Computed values

formula, symmetry, system, theory, remark, result
W3Ca2O8, Cm, -, DFT (r2SCAN), signs depend on the cell's orientation, second-order nonlinear coefficient d32 13.9 pm/V; second-order nonlinear coefficient d13 -13.5 pm/V; second-order nonlinear coefficient d31 7.71 pm/V; second-order nonlinear coefficient d33 6.88 pm/V; second-order nonlinear coefficient d11 -2.56 pm/V; second-order nonlinear coefficient d12 -1.87 pm/V
Y3Zn9Ge2, Immm, -, DFT (r2SCAN), -, avg. Bader charge (Y) 1.63 e; avg. Bader charge (Zn) -0.37 e; avg. Bader charge (Ge) -0.80 e
Gd3MgO, Pm-3m, -, DFT (r2SCAN), the crystal is unstable, exothermicity of the reaction with Mg(s) 0.33 eV per Mg atom
Cu2ScHfSi2, P21/m, -1.2% equibiaxial strain in (100), DFT-PBEsol, -, computed band gap Eg 0.00 eV
Cs4MgCdSn2, C2/m, C2/m order with 33% unlike pairs, PET-OMAD-S (machine-learned potential), -, cell volume per atom 44.2 A^3/atom
Zr6Co16Si7, Fm-3m, dilute P solute, DFT (r2SCAN), it replaces Si, solution energy at the solubility limit 0.41 eV; misfit volume ΔV -2.3 Å³ per solute atom
Zn2SnSe4, I-4, "F on Se's site, in the growth that favours it most", r2SCAN+rVV10 with HSE06 band edges, -, "E_f(q = +1, EF = E_VBM) 0.47 eV; E_f(q = 0, EF = E_VBM) 1.40 eV; E_f(q = -1, EF = E_VBM) 2.38 eV"
Cr2MgS4, Fd-3m, -, DFT (r2SCAN), -, Curie temperature 100 K; T_MFA 192 K; paramagnetic Curie temperature θp 192 K; magnon band width 53 meV; spin-wave stiffness constant D 30 meV Å²; exchange stiffness coefficient 0.55 pJ/m
hexagonal Nb5Si3, -, "Ge incorporated on the Si sublattice, 1 in every 12 substituted", DFT (r2SCAN), -, lattice parameter a 7.548 Å; lattice constant c 5.268 Å; relative variation of the volume per atom 0.366 %
KCsTe, P4/nmm, -, MVS, -, orientationally averaged effective hole mass (harmonic average) 1.723 mₑ
Pd6VHf, P4/mmm, -, DFT (r2SCAN), -, average interband dielectric loss factor ε″ over the 800–2500 nm band 20
Ga6PAs5, P-4m2, on the lattice of Al6PAs5, DFT-PBEsol, -, computed band gap Eg 0.55 eV
TiZnY2O6, P21/c, holes, r2SCAN+SOC, -, absolute Seebeck coefficient S(T = 600 K) at doping level N = 1e+18 cm⁻³ 853 μV/K; absolute Seebeck coefficient S(T = 600 K) at doping level N = 1e+19 cm⁻³ 654 μV/K; absolute Seebeck coefficient S(T = 600 K) at doping level N = 1e+20 cm⁻³ 456 μV/K; absolute Seebeck coefficient S(T = 600 K) at doping level N = 1e+21 cm⁻³ 258 μV/K
sulvanite-type VCu3Se4, -, -, r2SCAN+rVV10, -, cell volume per atom 21.2 A^3/atom
orthorhombic cordierite Al4Mg2Si5O18, -, -, DFT (r2SCAN), -, Mg-projected mean phonon frequency 315 cm^-1; Al-projected mean phonon frequency 488 cm^-1; Si-projected mean phonon frequency 608 cm^-1; O-projected mean phonon frequency 523 cm^-1
HfTa2Si2, P4/mbm, -, DFT (r2SCAN), -, DOS near EF (about ±0.4 eV) 0.255 states/eV per atom